Calculated properties

According to DFT-HSE06, orthorhombic FrEuI₃ (#63) has a calculated band gap of 3.1 eV.
At the DFT-r2SCAN level, monoclinic YAl₇N₈ (#8) shows a calculated band gap of 3.8 eV.
At the DFT-HSE06 level, tetragonal Rb₂(N₃)Br (#127) shows a calculated band gap of 5.2 eV.
According to DFT-HSE06, half-Heusler HoAuPb (remark: 4f levels left out) has a calculated band gap of 0.0 eV.
According to DFT-HSE06, triclinic C₁₁H₁₂ClNO₄S (#2) has a calculated band gap of 3.7 eV.
At the DD-r2SCANH level, tetragonal Pb₅Ge₃O₈ (#107) shows a calculated band gap of 1.9 eV.
At the DFT-HSE06 level, hexagonal TaAu₂Al (#194) (fixed ZrAu₂Al cell) shows a calculated band gap of 0.0 eV.
At the DFT-HSE06 level, monoclinic UO₂(HSO₄)₂ (#14) shows a calculated band gap of 4.8 eV.
At the DFT-HSE06 level, monoclinic C₁₀H₈CdN₂O₂S₂ (#14) shows a calculated band gap of 3.5 eV.
At the DFT-HSE06 level, zinc-blende GaSb (F-43m) (+2.4% shear strain between [001] and [110]) shows a calculated band gap of 0.7 eV. In the lab, unstrained GaSb (sphalerite, F-43m) shows a band gap of 0.7 eV.
According to SCAN+rVV10, fluorite-type tin(IV) oxide (#225) has a calculated band gap of 0.8 eV. Experimentally, SnO2 (rutile, P42/mnm) has a band gap of 3.7 eV.
At the DFT-HSE06 level, monoclinic Ca₃ZrNb₂N₆ (#12) shows a calculated band gap of 0.0 eV.